Calculated properties

## AgAu4Bi (P6/mmm)
HSE06 hybrid DFT results
computed band gap with spin-orbit coupling: 0.00 eV

## Th3Pt (Cmcm)
r2SCAN meta-GGA results
computed band gap with spin-orbit coupling: 0.00 eV

## MgTaBiO6 (P42/mnm), chemically disordered alloy
HSE06 hybrid DFT results
computed band gap with spin-orbit coupling: 2.38 eV
computed gap bowing: 1.69 eV

## LaPt2P2 (P4/nmm)
r2SCAN meta-GGA results
computed band gap with spin-orbit coupling: 0.00 eV

## SrCaPu2Te4 (P2/m)
r2SCAN+rVV10 results
computed band gap with spin-orbit coupling: 0.00 eV

## Sn4TeSeS2 (P2/m)
HSE06 hybrid DFT results
computed band gap with spin-orbit coupling: 0.00 eV

## Ti4CuSnN2 (P-6m2)
r2SCAN meta-GGA results
computed band gap with spin-orbit coupling: 0.00 eV

## Hf3Al3C5 (P63/mmc)
r2SCAN meta-GGA results
computed band gap with spin-orbit coupling: 0.00 eV

## Sn2Ge4Te7 (R-3m)
HSE06 hybrid DFT results
computed band gap with spin-orbit coupling: 0.00 eV

## Sc2AuAs (Cmcm)
r2SCAN meta-GGA results
computed band gap with spin-orbit coupling: 0.00 eV

## GaGeSb (R-3m)
HSE06 hybrid DFT results
computed band gap with spin-orbit coupling: 0.00 eV

## Cu2PtGa (P21/m)
r2SCAN meta-GGA results
computed band gap with spin-orbit coupling: 0.00 eV

## In3SnTe4 (I4/mmm)
r2SCAN+rVV10 results
computed band gap with spin-orbit coupling: 0.00 eV

## Ta3Ga (I-4)
r2SCAN meta-GGA results
computed band gap with spin-orbit coupling: 0.00 eV

## Zr2Te3 (C2/m)
r2SCAN+rVV10 results
computed band gap with spin-orbit coupling: 0.00 eV

## NaRu11O44(BrO3) (P1)
HSE06 hybrid DFT results
computed band gap with spin-orbit coupling: 1.20 eV

## Pt7Zn (Fm-3m)
r2SCAN meta-GGA results
computed band gap with spin-orbit coupling: 0.00 eV

## Sr3AuGe3 (C2/m)
r2SCAN meta-GGA results
computed band gap with spin-orbit coupling: 0.00 eV

## CuIn6Sb2 (P-62m)
r2SCAN+rVV10 results
computed band gap with spin-orbit coupling: 0.00 eV

## ZrRhAu (P63/mmc)
r2SCAN meta-GGA results
computed band gap with spin-orbit coupling: 0.00 eV

## CuSc0.733Ga0.267O2 (R-3m), chemically disordered alloy
HSE06 hybrid DFT results
computed band gap with spin-orbit coupling: 3.40 eV
computed least direct gap: 3.72 eV
computed gap bowing: 1.28 eV

## Sr1.5Ca1.5SiO (Pnma), chemically disordered alloy
HSE06 hybrid DFT results
computed band gap with spin-orbit coupling: 0.61 eV
computed gap bowing: 0.10 eV

## NpCoGe (P-1)
r2SCAN meta-GGA results
computed band gap with spin-orbit coupling: 0.00 eV

## Ta2Pd4Pt (C2/m)
r2SCAN meta-GGA results
computed band gap with spin-orbit coupling: 0.00 eV

## V4Re (R-3m)
r2SCAN meta-GGA results
computed band gap with spin-orbit coupling: 0.00 eV

## Sr2Zn2SnSi (P-6m2)
HSE06 hybrid DFT results
computed band gap with spin-orbit coupling: 0.00 eV

## Nb2PtGa3 (P63/mmc)
r2SCAN meta-GGA results
computed band gap with spin-orbit coupling: 0.00 eV

## HfPt6Al (P4/mmm)
r2SCAN meta-GGA results
computed band gap with spin-orbit coupling: 0.00 eV

## Zr3Rh2Ir (Cmmm)
r2SCAN meta-GGA results
computed band gap with spin-orbit coupling: 0.00 eV

## Zn19SnTe20 (I-4)
HSE06 hybrid DFT results
computed band gap with spin-orbit coupling: 1.36 eV

## Hf11N12 (P-1)
r2SCAN meta-GGA results
computed band gap with spin-orbit coupling: 0.00 eV

## Ca2RhIrSi2 (Ibam)
r2SCAN meta-GGA results
computed band gap with spin-orbit coupling: 0.00 eV